G0W0@r2SCAN, with the vacuum from r2SCAN predicts that the (001) surface of CaSiO3 (P212121) has a G0W0 electron affinity of the most stable surface of 0.46 eV and an E_vac − E_VBM (G0W0, lowest-energy surface) of 8.54 eV.